Computed values

- Sn4Pd2Pr (#62): r²SCAN+rVV10, with independent particles imaginary part of the film's refractive index at 365 nm 3.05, film refractive index at 365 nm 2.03